Formula & Space group & Theory & Result \\
\hline
trigonal SnPdAuIn & P3m1 & GGA-PBE & volume 21.9 Å³ per atom \\
monoclinic MgTl2SiSe4 & Cm & an optimally tuned hybrid (PBE-based, with a spin-orbit correction) & calculated excess of the least direct gap over the band gap, by the optimally tuned hybrid 0.01 eV \\